| Crystal | Symmetry | Theory | Remark | Volume of the conventional unit cell (14 atoms) [Å³] | Volume per atom [Å³] |
|---|---|---|---|---|---|
| Pb3Se4 | Pbam | MACE-MPA-0 (machine-learned potential) | doubtful: it relaxed to a cell whose proportions differ from the given one's by over 8% | 444.2 | 31.73 |